Calculated properties

compound	space group	theory	remark	result
Y2CuAgSe4	Pm	PBEsol	-	unit-cell volume 189.8 Å³; number of formula units Z 1
V$_{2}$CuPtPd$_{12}$	I4/mmm, tetragonal	HSE06	-	unit-cell volume 461.7 Å³; number of formula units Z 2
weissbergite (TlSbS$_{2}$)	P$\bar{1}$, triclinic	r2SCAN-L	-	cell volume V 452.6 Å³; number of formula units Z 4
NaSrZrSbO6	F-43m	r²SCAN	-	cell volume 525.2 Å³; number of formula units Z 4
ZrTa$_{2}$ReOs$_{2}$	Pmma, orthorhombic	r²SCAN	-	unit-cell volume (12 atoms) 198.0 Å³; volume per atom 16.50 Å³
Rb$_{2}$Lu$_{3}$SbS$_{4}$	R$\bar{3}$m, rhombohedral	r²SCAN	-	unit cell volume (hexagonal axes, 30 atoms) 801.9 Å³; volume per atom 26.73 Å³
MgY$_{2}$Se$_{4}$	Fmm2, orthorhombic	PBEsol	doubtful: a label or description may not fit the structure that was computed	cell volume V (28 atoms) 709.2 Å³
RbTbSe$_{2}$	R$\bar{3}$m, rhombohedral	r²SCAN	-	volume of the conventional unit cell (hexagonal axes) 370.3 Å³; number of formula units Z 3
InBiGaAlSb$_{4}$	Aem2, orthorhombic	r²SCAN	-	unit cell volume (Z = 4) 1093 Å³; volume per atom 34.17 Å³
HfO2	Pbcn	PBEsol	-	cell volume V (Z = 4) 144.3 Å³
Ho2O3	P-3m1	r²SCAN	-	volume of the unit cell (5 atoms) 65.95 Å³
Ag$_{2}$In$_{2}$SeTe$_{3}$	C2, monoclinic	optPBE-vdW	-	volume of the conventional unit cell 542.5 Å³; number of atoms in the cell 16; volume per atom 33.90 Å³
RhPtSb2	Pmma	OFR2	-	unit cell volume (Z = 2) 157.7 Å³; volume per atom 19.71 Å³
KAuCl2	R-3m	r2SCAN+rVV10	-	volume of the conventional unit cell (hexagonal axes) 312.2 Å³; number of atoms in the cell 12
Al$_{2}$In$_{2}$PAs$_{2}$Sb	Pmm2, orthorhombic	PBE+D4	-	conventional cell volume 210.6 Å³; number of atoms in the cell 8
B2 HfRu	-	LDA	-	conventional cell volume 32.21 Å³; number of atoms in the cell 2; volume per atom 16.10 Å³
ZrFe$_{3}$Ge$_{2}$	P6/mmm, hexagonal	r²SCAN	-	volume of the unit cell (Z = 1) 87.54 Å³
NiAg3Al	Cm	WC	-	volume of the conventional unit cell (Z = 2) 154.5 Å³
Sn$_{3}$C$_{2}$Ge	P3m1, trigonal	PBE	-	volume of the conventional unit cell 122.6 Å³; number of formula units Z 1
Ta$_{3}$Ir	Pm$\bar{3}$n, cubic	PBEsol	-	unit cell volume (8 atoms) 133.5 Å³; volume per atom 16.69 Å³
CuAu-ordered AlGaAs$_{2}$	P$\bar{4}$m2, tetragonal	PBE	-	conventional cell volume 95.09 Å³; number of formula units Z 1
orthorhombic SrSnO$_{3}$	Pnma, orthorhombic	r²SCAN	-	volume of the unit cell (20 atoms) 265.0 Å³
Tl$_{2}$Ga$_{2}$S$_{3}$Se	R3m, rhombohedral	r2SCAN+D3(BJ)	-	unit-cell volume (hexagonal axes) 606.7 Å³; number of formula units Z 3
Sr$_{3}$Sm$_{2}$Zr$_{4}$F$_{28}$	I$\bar{4}$2m, tetragonal	PBE0	-	unit-cell volume (74 atoms) 1106 Å³
Cr$_{6}$CSe$_{2}$	C2/m, monoclinic	PET-OMat-S (machine-learned potential)	-	volume of the unit cell (Z = 2) 225.8 Å³
1T-GeS2	P-3m1	r2SCAN+rVV10	-	conventional cell volume 59.46 Å³; number of formula units Z 1
Nb5Se2	I4/mmm	HSE06+D3(BJ)	-	unit cell volume 240.5 Å³; number of atoms in the cell 14
KNaOsCl$_{6}$	P312, trigonal	r2SCAN+rVV10	-	unit-cell volume 249.9 Å³; number of formula units Z 1
AgCuZn$_{2}$	P4/mmm, tetragonal	PBE	-	unit cell volume 58.46 Å³; number of atoms in the cell 4
BaCrO$_{4}$	P2$_{1}$/c, monoclinic	r²SCAN	-	unit cell volume 389.0 Å³; number of formula units Z 4
LaIr$_{2}$Zn$_{2}$	I4/mmm, tetragonal	MACE-MPA-0 (machine-learned potential)	-	unit cell volume (10 atoms) 189.7 Å³; volume per atom 18.97 Å³
Cu$_{3}$Mn$_{4}$IrO$_{12}$	R$\bar{3}$, rhombohedral	r²SCAN	-	unit cell volume (hexagonal axes) 567.0 Å³; number of formula units Z 3